Computed values

## Hf3Ru (Immm)
HSE results
lowest optical phonon frequency at Γ (imaginary shown as negative): 80.18 cm⁻¹

## LaYGa2 (Amm2)
SevenNet-l3i5 (machine-learned potential) results
lowest optical phonon frequency at Γ (imaginary shown as negative): 70.27 cm⁻¹

## cadmium orthostannate (Pbam)
GGA-PBEsol results
lowest optical phonon frequency at Γ (imaginary shown as negative): 73.86 cm⁻¹
direction-averaged lattice contribution to the thermal conductivity at 300 K: 6.071 W m⁻¹ K⁻¹
average lattice thermal conductivity of the isotopically pure crystal at 300 K: 6.127 W m⁻¹ K⁻¹

## dinickel boride (I4/mcm), at p = 4.5 GPa
PET-MAD-S 1.6 (machine-learned potential) results
lowest optical phonon frequency at Γ (imaginary shown as negative): 138.5 cm⁻¹

## BaInN (P4/nmm)
GGA-PBEsol results
lowest optical phonon frequency at Γ (imaginary shown as negative): 60.12 cm⁻¹

## TaWSe3Te (P3m1), +3% biaxial strain in the (0001) plane
rVV10 results
lowest optical phonon frequency at Γ (imaginary shown as negative): 17.42 cm⁻¹

## tantalum(IV) selenide (R-3m), +2.25% shear deformation between [1-100] and [11-20]
rVV10 results
lowest optical phonon frequency at Γ (imaginary shown as negative): 133.1 cm⁻¹

## Ba2Ni2In (R-3m)
PET-OMat-S (machine-learned potential) results
lowest optical phonon frequency at Γ (imaginary shown as negative): 37.34 cm⁻¹